First-principles data

C on N's site in ThNF (Pnma) was studied in r2SCAN, against HSE06's band edges, where its E_peak of the acceptor emission equals 2.25 eV and its classical capture barrier equals 1.98 eV.
Within r2SCAN meta-GGA, ScMg2Ag3 (P4/mmm) is found to have a minimum magnesium–silver bond distance d_min of 2.87 angstrom and a minimum scandium–silver bond distance d_min of 2.94 angstrom.
Within HSE06 hybrid DFT, a Cd-for-Au substitution (14-fold site) in Mg4Au3As (R-3m) (sublattice concentration 1/12) is found to have an electronic DOS in a window of about ±0.4 eV centered on the Fermi energy of 0.246 states/eV per atom.
CsTmCdTe3 (Cmcm) was studied in r2SCAN+rVV10, where its ratio of bulk to shear moduli (K/G) equals 1.49, its speed of sound (longitudinal) equals 2.66 km/s, its sound velocity vT (shear mode) equals 1.58 km/s, its Debye velocity equals 1.75 km/s, its θ_Debye equals 158 K and its κ_min equals 0.30 W m-1 K-1.
CuPtF6 (P-1) was studied in r2SCAN meta-GGA, where its minimum copper–fluorine bond distance d_min equals 1.90 angstrom and its minimum platinum–fluorine bond distance d_min equals 1.95 angstrom.
Within r2SCAN meta-GGA, a defect pair of an O-for-N substitution and a Sn-for-Ga substitution in wurtzite GaN (P63mc) is found to have a relative energy of the most stable configuration found at 3.23 Å separation (q = +2, closest pair set to zero) of -0.25 eV, a relative energy of the most stable configuration found at 3.73 Å separation (q = +2, closest pair set to zero) of -0.32 eV, a relative energy of the most stable configuration found at 3.74 Å separation (q = +2, closest pair set to zero) of -0.33 eV and a relative energy of the most stable configuration found at 4.54 Å separation (q = +2, closest pair set to zero) of -0.38 eV.
the (110) TlGaTi4O10 surface (I4/m) was studied in r2SCAN meta-GGA, where its E_surf equals 0.52 J/m².
Within r2SCAN meta-GGA, Co2Si (Pnma) is found to have an E_form of -0.32 eV atom⁻¹. Experimentally, it has a formation enthalpy of -115.4 kJ/mol, or -0.3987 eV/atom.